C15 TaCo2 was studied in DFT-r2SCAN, where its heat capacity at constant volume (50 K) equals 18.0 J/(mol K), its heat capacity at constant volume (100 K) equals 42.6 J/(mol K), its heat capacity at constant volume (200 K) equals 63.0 J/(mol K), its heat capacity at constant volume (298 K) equals 69.0 J/(mol K), its heat capacity at constant volume (600 K) equals 73.2 J/(mol K) and its heat capacity at constant volume (1000 K) equals 74.4 J/(mol K). CoCl3F4 in P-1, triclinic was studied in r²SCAN+U+rVV10, where its ΔE_hull equals 63 meV atom⁻¹, its density of states at the Fermi energy equals 0.19 per eV per atom, its Sommerfeld parameter γ from the bare DOS at EF equals 3.60 mJ/(mol K²) and its density equals 2.76 g/cc. Within DFT-r2SCAN, Ta8Nb3W2 in P-1, triclinic is found to have a ΔE_hull of 5 meV atom⁻¹, a crystal binding energy relative to isolated atoms of 7.64 eV atom⁻¹, a density of states at the Fermi energy of 1.04 per eV per atom, a Sommerfeld parameter γ from the bare DOS at EF of 31.9 mJ/(mol K²), a density of 15.15 g/cc and an E_form (SOC) of -0.036 eV atom⁻¹. Within DFT-r2SCAN, Sc3CP in Cmcm, orthorhombic is found to have a ΔE_hull of 0.0 meV atom⁻¹, a crystal binding energy relative to isolated atoms of 5.67 eV atom⁻¹, a density of states at the Fermi energy of 0.52 per eV per atom, a Sommerfeld parameter γ from the bare DOS at EF of 6.15 mJ/(mol K²) and a density of 3.55 g/cc. Within DFT-r2SCAN, Ga2Al3O8 in C2/m, monoclinic is found to have a phonon entropy Sph(50 K) of 5 J/(mol K), a phonon entropy Sph(100 K) of 30 J/(mol K), a phonon entropy Sph(200 K) of 107 J/(mol K), a phonon entropy Sph(298 K) of 185 J/(mol K), a phonon entropy Sph(600 K) of 369 J/(mol K) and a phonon entropy Sph(1000 K) of 525 J/(mol K). Within r²SCAN+rVV10, ZnGaAlTe4 in I-4, tetragonal is found to have a phonon entropy Sph(50 K) of 46.9 J/(mol K), a phonon entropy Sph(100 K) of 114.1 J/(mol K), a phonon entropy Sph(200 K) of 212.1 J/(mol K), a phonon entropy Sph(298 K) of 276.5 J/(mol K), a phonon entropy Sph(600 K) of 395.5 J/(mol K) and a phonon entropy Sph(1000 K) of 483.7 J/(mol K). Within PBEsol+DMFT, FeMg6Ge2 in P-62m is found to have an electronic specific heat coefficient Cel/T of 106.56 mJ/(mol K²). Within PBEsol+DMFT, V2Co3Pt in C2 is found to have an electronic specific heat coefficient Cel/T of 35.328 mJ/(mol K²). Within PET-MAD, harmonic, at constant volume, on a structure that the potential relaxed and DFT didn't, Zn4PF5 in P2, monoclinic is found to have a harmonic phonon heat capacity at 298 K calculated with a machine-learned potential of 219 J/(mol K). Within r²SCAN+U, weberite-type Ag2ZnFeF7 is found to have a heat capacity at constant volume (50 K) of 74 J/(mol K), a heat capacity at constant volume (100 K) of 143 J/(mol K), a heat capacity at constant volume (200 K) of 214 J/(mol K), a heat capacity at constant volume (298 K) of 242 J/(mol K), a heat capacity at constant volume (600 K) of 265 J/(mol K) and a heat capacity at constant volume (1000 K) of 271 J/(mol K). KAlTe2 in I4/mcm was studied in first-order quasi-harmonic phonons in HSE06 (with r²SCAN's k-mesh correction), where its B_Reuss at 300 K from HSE06 equals 15.9 GPa, its average linear thermal expansion coefficient at 300 K (HSE06) equals 30.2 10⁻⁶/K, its mode-averaged Gruneisen parameter ⟨γ⟩ from HSE06 at T = 300 K equals 1.36, its specific heat at constant pressure at 300 K calculated with HSE06 equals 98.4 J/(mol K), its HSE06-calculated thermal pressure slope αV·KT at 300 K equals 1.62 MPa/K and its HSE06 equilibrium volume at 300 K with phonon contributions equals 33.80 A^3/atom. Within DFT-r2SCAN, La2MgRh4Ge3 in P-4m2 is found to have a ΔE_hull of 2 meV atom⁻¹, a crystal binding energy relative to isolated atoms of 5.19 eV atom⁻¹, a density of states at the Fermi energy of 0.68 per eV per atom, a Sommerfeld parameter γ from the bare DOS at EF of 15.9 mJ/(mol K²) and a density of 8.21 g/cc.